At the r²SCAN+U+rVV10 level, LiVI4 [P-1, #2] shows an effective mass of holes in the a direction of 0.51 m0, a hole mass 3° off the (010) normal of 2.9 m0 and an effective mass of holes at 3° to the c-axis of 17 m0. At the r²SCAN level, CsRbK2Sb2O5 [Cm, #8] shows a hole effective mass along a direction 4° from [10−1] of 2.3 m0, a hole effective mass along a direction 11° from [101] of 4.4 m0 and a hole effective mass along the b axis of 10 m0. According to r²SCAN, CaCuTeF [P4/nmm, #129] has an in-plane (ab) hole effective mass of 0.48 m0. According to r²SCAN, Ba2PdPtO6 [P-3m1] has an in-plane (ab) hole effective mass of 6.1 m0 and a mh* along c of 1.8 m0. At the r²SCAN+U level, TlFeW2O8 [P-3m1, #164] shows an in-plane (ab) hole effective mass of 9.7 m0 and a mh* along c of 2.3 m0. According to r²SCAN+rVV10, K2Rh2NpSe6 [C2/m, #12] has an effective hole mass along a direction 2° from the a axis of 1.7 m0, a hole effective mass along the b axis of 3.3 m0 and a hole effective mass at 2° from the normal to the ab plane of 46 m0. According to r²SCAN+U+rVV10, KMnCrCl5 [C2/c, #15] has an effective hole mass along a direction 5° from the a axis of 8.0 m0, a hole effective mass at 5° from the normal to the ab plane of 24 m0 and a hole effective mass along the b axis of 32 m0. According to r²SCAN+U, LiCa3FeO6 [R-3c, #167] has an in-plane (ab) hole effective mass of 4.0 m0 and a mh* along c of 2.3 m0.